MgPt5Zn2 (I4/mmm) by r2SCAN meta-GGA -> bulk resistivity times mean free path along the axis where the product is largest 27.8 ×10⁻¹⁶ Ω m²
ScYSe2 (R3m) by r2SCAN meta-GGA -> bulk resistivity times mean free path along the axis where the product is largest 73.5 ×10⁻¹⁶ Ω m²
Fe2Gd5B6 (R-3m) by r2SCAN meta-GGA -> bulk resistivity times mean free path along the axis where the product is largest 33.0 ×10⁻¹⁶ Ω m², spin polarization of the current 28 %
In8Rh4Ca (I4/mmm) by r2SCAN meta-GGA -> bulk resistivity times mean free path along the axis where the product is largest 23.0 ×10⁻¹⁶ Ω m²
FeNb6As2 (P-62m) by r2SCAN meta-GGA -> bulk resistivity times mean free path along the axis where the product is largest 20.0 ×10⁻¹⁶ Ω m²
La2Rh4AuAs3 (P-4m2) by r2SCAN meta-GGA -> bulk resistivity times mean free path along the axis where the product is largest 36.8 ×10⁻¹⁶ Ω m²
Ir6CoFe (P4/mmm) by r2SCAN meta-GGA -> bulk resistivity times mean free path along the axis where the product is largest 12.2 ×10⁻¹⁶ Ω m²
Au3Rh2Ba8 (C2/m) by r2SCAN meta-GGA -> bulk resistivity times mean free path along the axis where the product is largest 61.8 ×10⁻¹⁶ Ω m², spin polarization of the current -2 %
Al3PdLa (Pnma) by r2SCAN meta-GGA -> bulk resistivity times mean free path along the axis where the product is largest 51.8 ×10⁻¹⁶ Ω m²
CuRh9V2 (P4/mmm) by r2SCAN meta-GGA -> bulk resistivity times mean free path along the axis where the product is largest 12.8 ×10⁻¹⁶ Ω m²
MoNb5Ta4 (P4/mmm) by r2SCAN meta-GGA -> bulk resistivity times mean free path along the axis where the product is largest 7.80 ×10⁻¹⁶ Ω m²
Sn3Ni12W (P4/mmm) by r2SCAN meta-GGA -> bulk resistivity times mean free path along the axis where the product is largest 67.7 ×10⁻¹⁶ Ω m²
InHf2C (R3m) by r2SCAN meta-GGA -> bulk resistivity times mean free path along the axis where the product is largest 185 ×10⁻¹⁶ Ω m²
Zn2Ga3 (P-3m1) by r2SCAN meta-GGA -> bulk resistivity times mean free path along the axis where the product is largest 8.65 ×10⁻¹⁶ Ω m²
Al2Ag5 (Immm) by r2SCAN meta-GGA -> bulk resistivity times mean free path along the axis where the product is largest 13.5 ×10⁻¹⁶ Ω m²
Pd2Ca2Ge3 (Cmcm) by r2SCAN meta-GGA -> bulk resistivity times mean free path along the axis where the product is largest 49.5 ×10⁻¹⁶ Ω m²
Sn2Pd8Sb (Immm) by r2SCAN meta-GGA -> bulk resistivity times mean free path along the axis where the product is largest 18.1 ×10⁻¹⁶ Ω m²
V4Ti2Si3C3 (C2/c) by r2SCAN meta-GGA -> bulk resistivity times mean free path along the axis where the product is largest 38.8 ×10⁻¹⁶ Ω m²
GaFe8Hf3 (R3m) by r2SCAN meta-GGA -> bulk resistivity times mean free path along the axis where the product is largest 23.1 ×10⁻¹⁶ Ω m², spin polarization of the current 43 %
MgLaSi (I4/mmm) by r2SCAN meta-GGA -> bulk resistivity times mean free path along the axis where the product is largest 46.5 ×10⁻¹⁶ Ω m²
Pu2HgO2 (I4/mmm) by r2SCAN meta-GGA -> bulk resistivity times mean free path along the axis where the product is largest 88.6 ×10⁻¹⁶ Ω m²
La4NiSn8 (Pmm2) by r2SCAN meta-GGA -> bulk resistivity times mean free path along the axis where the product is largest 148 ×10⁻¹⁶ Ω m²
Au6Ba14N3 (P3m1) by r2SCAN meta-GGA -> bulk resistivity times mean free path along the axis where the product is largest 81.8 ×10⁻¹⁶ Ω m²
Pt5PdZr2 (Pbam) by r2SCAN meta-GGA -> bulk resistivity times mean free path along the axis where the product is largest 59.2 ×10⁻¹⁶ Ω m²